First-principles data

crystal & space group & method & result \\
\hline
Ba₄IrS₆ & R3̄c & DFT (r2SCAN) & R(589 nm) 21.07 %; n(589 nm) 2.692; k (589 nm) 0.107; n(193 nm) 2.062; k (193 nm) 1.560 \\
ordered SnSe₀.₅Te₀.₅ & I4₁/amd & DFT (r2SCAN) & R(589 nm) 69.12 %; n(589 nm) 4.318; n(193 nm) 1.292; k (193 nm) 1.446 \\
Ge5C3 & P-4m2 & TM & R(589 nm) 33.75 %; n(589 nm) 3.147; k (589 nm) 1.343; n(193 nm) 1.246; k (193 nm) 2.776 \\
LaPdPt₃Al₃ & P2/m & DFT (r2SCAN) & R(589 nm) 60.60 %; n(589 nm) 2.137; k (589 nm) 3.443; n(193 nm) 1.718; k (193 nm) 1.605 \\
Cu₂Se₃ & Cmcm & r2SCAN+rVV10 & R(589 nm) 41.46 %; n(589 nm) 2.220; k (589 nm) 2.191; n(193 nm) 1.850; k (193 nm) 1.526 \\